## BeInAlTe2Se2 in C2
hybrid DFT (HSE06) results
remark: doubtful: it includes the strain energy of another functional's geometry
BeInAlSe4–BeInAlTe4 mixing energy (I-4 endmembers as reference): 14.21 meV atom⁻¹